## TiTaVO6 (I41md), temperature: 300
r2SCAN+U results
remark: without scattering by spins
average lattice thermal conductivity of the isotopically pure crystal at 300 K (BTE, r2SCAN+U): 3.72 W/mK